Simulation summary

At the SevenNet-l3i5 (machine-learned potential) level, a free-standing 2D crystal of titanium disulfide (+1% biaxial strain in its plane) shows a strain energy of 1.856 meV/atom and an average in-plane stress (tensile positive) of 0.864 N/m. At the HSE06 level, Zn3Al in C2/m (-1% biaxial strain in the (010) plane) (remark: doubtful: the k-mesh, or the interpolation on it, may be too coarse) shows a strain energy of 1.558 meV/atom and an average of the two in-plane principal stresses (tension taken as positive) of -1.108 GPa. According to MS2, SnGeSi4 in I-4m2 (-2.25% biaxial strain in the (001) plane) has a strain energy of 12.23 meV/atom and an average of the two in-plane principal stresses (tension taken as positive) of -3.874 GPa. According to GFN1-xTB (tight binding), B2NP in R3m (+4.5% biaxial strain in the (10-10) plane) has a strain energy of 56.96 meV/atom and an average of the two in-plane principal stresses (tension taken as positive) of 21.19 GPa. According to r2SCAN, TeS in P1 (-2% biaxial strain in the (001) plane) (remark: doubtful: it relaxed to a cell whose proportions differ from the given one's by over 8%) has a strain energy of 1.256 meV/atom and an average of the two in-plane principal stresses (tension taken as positive) of -0.354 GPa. At the PBEsol level, Cs2CaCd2S4 in C2/m (+2.4% uniaxial strain along [100], other dimensions held) shows a strain energy of 2.283 meV/atom and a σ_uniaxial (tensile > 0) of 1.053 GPa. According to PET-OMat-S (machine-learned potential), lead metasilicate in Pm-3m (-4.5% biaxial strain in the (001) plane, other dimensions held) has a strain energy of 66.06 meV/atom and an average of the two in-plane principal stresses (tension taken as positive) of -25.39 GPa. According to r2SCAN, MgCuZn2Se4 in I-42m (+2% uniaxial strain along [100]) has a strain energy of 0.720 meV/atom and a σ_uniaxial (tensile > 0) of 0.459 GPa. At the r2SCAN level, BaMgAu in P-62m (+3% uniaxial strain along [11-20]) shows a strain energy of -2.636 meV/atom and a σ_uniaxial (tensile > 0) of -0.241 GPa. According to r2SCAN, zinc-blende indium phosphide (+1.2% shear strain between [110] and [001]) has a strain energy of 0.531 meV/atom and a shear stress σs of 0.550 GPa. At the r2SCAN level, SnGeSi6 in P-42m (+2.4% biaxial strain in the (001) plane) shows a strain energy of 11.95 meV/atom and an average of the two in-plane principal stresses (tension taken as positive) of 3.536 GPa. At the rSCAN level, IrAsTe in Pmn2_1 (-1% biaxial strain in the (100) plane) shows a strain energy of 3.792 meV/atom and an average of the two in-plane principal stresses (tension taken as positive) of -2.953 GPa. According to PBEsol, HfSiC2 in Pmc21 (-3.6% biaxial strain in the (001) plane) has a strain energy of 33.32 meV/atom and an average of the two in-plane principal stresses (tension taken as positive) of -10.81 GPa. According to SOGGA, Ti2CdI4 in C2/m (+0.8% biaxial strain in the (001) plane) has a strain energy of 0.350 meV/atom and an average of the two in-plane principal stresses (tension taken as positive) of 0.354 GPa. At the PET-OMAD-S (machine-learned potential) level, α-molybdenum diboride (-0.5% uniaxial strain along [1-100]) shows a strain energy of 0.340 meV/atom and a σ_uniaxial (tensile > 0) of -2.413 GPa. At the rev-vdW-DF2 level, TiBr2I2 in Cmmm (+1.8% shear strain between [001] and [100]) shows a strain energy of 0.210 meV/atom and a shear stress σs of 0.117 GPa.